First-principles data

At the DFT (r2SCAN) level, PtZn8 (space group No. 139) shows a resistivity times mean free path along worst axis of 11.6 ×10⁻¹⁶ Ω m².
According to r2SCAN+rVV10 with HSE06 band edges, the tetragonal InGaAs2 (100) [zincblende (110)]/SiO2 (100) (I-42d) interface has a valence offset (film less substrate) of 4.50 eV and a conduction offset (film less substrate) of -2.77 eV.